## Li2VF6 (R-3, No. 148)
r2SCAN+rVV10 results
compression modulus: 30 GPa

## AlSe (P63/mmc)
r2SCAN+rVV10 results
compression modulus: 31 GPa